DFT results

Formula; Symmetry; Theory; Result
Y6C2O; C2/m, no. 12; r2SCAN+rVV10; "energy above hull 54 meV/atom; cohesive energy 5.90 eV/atom; states at Fermi level 0.55 per eV per atom; unenhanced Sommerfeld coefficient 11.61 mJ/(mol K²); density 4.86 g/cm³"
Mg3HfZr12; P4/mmm, no. 123; r2SCAN; "energy above hull 57 meV/atom; cohesive energy 4.94 eV/atom; states at Fermi level 1.06 per eV per atom; unenhanced Sommerfeld coefficient 39.8 mJ/(mol K²); density 6.16 g/cm³; formation energy with spin-orbit coupling 0.042 eV/atom"
YPtGa4; Cmcm, no. 63; r2SCAN; "energy above hull 17 meV/atom; cohesive energy 4.23 eV/atom; states at Fermi level 0.26 per eV per atom; unenhanced Sommerfeld coefficient 3.72 mJ/(mol K²); density 8.60 g/cm³; formation energy with spin-orbit coupling -0.697 eV/atom"
TiNbMoMn; F-43m, no. 216; r2SCAN; "energy above hull 72 meV/atom; cohesive energy 5.05 eV/atom; states at Fermi level 1.06 per eV per atom; unenhanced Sommerfeld coefficient 9.96 mJ/(mol K²); density 7.73 g/cm³"
K4Sb3; Cmcm, no. 63; r2SCAN+rVV10; "energy above hull 11 meV/atom; cohesive energy 2.28 eV/atom; states at Fermi level 0.24 per eV per atom; unenhanced Sommerfeld coefficient 4.06 mJ/(mol K²); density 3.15 g/cm³; formation energy with spin-orbit coupling -0.563 eV/atom"
Ca3Zn2Sn7; P2/m, no. 10; r2SCAN; "energy above hull 121 meV/atom; cohesive energy 2.98 eV/atom; states at Fermi level 0.35 per eV per atom; unenhanced Sommerfeld coefficient 10.0 mJ/(mol K²); density 5.68 g/cm³; formation energy with spin-orbit coupling -0.311 eV/atom"
Pd5Cu3; Cmmm, no. 65; r2SCAN; "energy above hull 15 meV/atom; cohesive energy 4.10 eV/atom; states at Fermi level 0.88 per eV per atom; unenhanced Sommerfeld coefficient 16.56 mJ/(mol K²); density 10.93 g/cm³"
Ti6RuSn2; P-62m; r2SCAN; "energy above hull 104 meV/atom; cohesive energy 4.91 eV/atom; states at Fermi level 0.99 per eV per atom; unenhanced Sommerfeld coefficient 20.97 mJ/(mol K²); density 6.46 g/cm³; formation energy with spin-orbit coupling -0.363 eV/atom"
La5Si2Sb; I4/mcm, no. 140; r2SCAN; "energy above hull 15 meV/atom; cohesive energy 4.79 eV/atom; states at Fermi level 0.66 per eV per atom; unenhanced Sommerfeld coefficient 12.56 mJ/(mol K²); density 5.99 g/cm³; formation energy with spin-orbit coupling -0.851 eV/atom"
ZrTiGe; I4/mmm, no. 139; r2SCAN; "energy above hull 6 meV/atom; cohesive energy 5.58 eV/atom; states at Fermi level 0.45 per eV per atom; unenhanced Sommerfeld coefficient 3.18 mJ/(mol K²); density 6.41 g/cm³"
Ca2Mg3Ga; R-3m; r2SCAN; "energy above hull 45 meV/atom; cohesive energy 2.24 eV/atom; states at Fermi level 0.61 per eV per atom; unenhanced Sommerfeld coefficient 8.58 mJ/(mol K²); density 2.40 g/cm³"
La2Rh3AgSn4; P-4m2, no. 115; r2SCAN; "energy above hull 39 meV/atom; cohesive energy 4.72 eV/atom; states at Fermi level 0.67 per eV per atom; unenhanced Sommerfeld coefficient 15.8 mJ/(mol K²); density 8.63 g/cm³; formation energy with spin-orbit coupling -0.707 eV/atom"